Compound  Symmetry  System  Theory  Volume [Å³ per atom]
BaAg2SiSe2Te2  C2  -  HSE06  29.6
LiN3  C2/m  -  revPBE+D3  10.9
Ni2Se3S  Cm  -  r²SCAN+D3(BJ)  17.2
Hf3TaC4  Pmmm  -  PET-OMAD-S (machine-learned potential)  11.8
AgCo(SeO3)2  P21/c  -  HSE06  13.5
TiIr2O6  P21  NSP calculation  r²SCAN+rVV10  10.5
Bi2SnS4  Pnma  -  SCAN  25.9
NiCu2In  P4/mmm  -  vdW-DF-C09  13.2